Calculated properties

Compound; Space group; Functional; Remark; Result
HfCo4Si2; P42/mnm; r2SCAN; -; "principal component of the electric field gradient at the hafnium site 10.2 ×10²¹ V/m²; EFG asymmetry parameter η at the Hf site 0.11; modulus of the hafnium nuclear quadrupole coupling e²Qq/h 835 MHz; frequency of the uppermost Hf NQR line 179 MHz; principal component of the electric field gradient at the cobalt site -1.71 ×10²¹ V/m²; EFG asymmetry parameter η at the Co site 0.04"
lanthanum copper oxysulfide (LaCuOS); P4/nmm; PBE+D3; -; enthalpy of formation -2.1 eV/atom
intermetallic LuThPd₂; Amm2; r2SCAN; -; "real part of the relative permittivity at 633 nm -0.72; Im(ε) at 633 nm 13"
copper vanadium oxide CuV₃O₈; P1̄; Boltzmann equation in r²SCAN; without scattering by spins; "max/min LTC anisotropy at room temperature (DFT-r2SCAN + BTE) 2.07; smallest principal value of the lattice thermal conductivity tensor at room temperature from the Boltzmann transport equation with r²SCAN 4.16 W/(m·K); r2SCAN direction-averaged lattice thermal conductivity κ_L at room temperature 6.95 W/(m·K)"